First-principles data

1. Ag5H2F12 [P2_1/c]: DFT (r2SCAN) volume of the unit cell 484.9 Å³, number of formula units Z 2, volume per atom 12.76 Å³
2. Hf2Zr2N3 [R3m]: PET-MAD-S 1.6 (machine-learned potential) volume of the unit cell (hexagonal axes, 21 atoms) 285.3 Å³
3. Ba2OS [Pmmn]: r²SCAN+rVV10 volume of the unit cell (8 atoms) 221.3 Å³, volume per atom 27.66 Å³
4. ErNiAl4 [Cmcm]: DFT (r2SCAN) volume of the unit cell 402.5 Å³, number of formula units Z 4
5. BaAc2GeSe2 [Pmma]: r²SCAN+rVV10 volume of the unit cell (24 atoms) 822.0 Å³
6. HfNiP [Pnma]: DFT (r2SCAN) volume of the unit cell 164.3 Å³, number of formula units Z 4
7. Gd2Cu2Tl [Cmmm]: DFT (r2SCAN) volume of the unit cell 220.1 Å³, number of formula units Z 2
8. BaAu3 [Pmmm]: DFT (r2SCAN) volume of the unit cell (4 atoms) 111.5 Å³
9. SrAlSiH [P3m1]: DFT (r2SCAN) volume of the unit cell 76.60 Å³, number of formula units Z 1, volume per atom 19.15 Å³
10. WReO6 [P6/mmm]: DFT (r2SCAN) volume of the unit cell 352.1 Å³, number of formula units Z 3, volume per atom 14.67 Å³
11. RuNi3Cu4 [P-4m2]: DFT (PBEsol) volume of the unit cell (Z = 1) 90.43 Å³
12. SrGa2B2O7 [R32]: DFT (PBEsol) volume of the unit cell (hexagonal axes, 36 atoms) 525.6 Å³, volume per atom 14.60 Å³
13. MgHg4SeTe4 [Imm2]: PET-OMAD-S (machine-learned potential) volume of the unit cell (20 atoms) 663.3 Å³
14. CaFeSnF6 [P4_2nm]: r²SCAN+U volume of the unit cell (Z = 2) 282.6 Å³
15. InBAsSb [R3m]: DFT (PBE) volume of the unit cell (hexagonal axes) 285.7 Å³, number of formula units Z 3
16. Al4PAs3 [Pmm2]: DFT (PBEsol) volume of the unit cell 178.2 Å³, number of atoms in the cell 8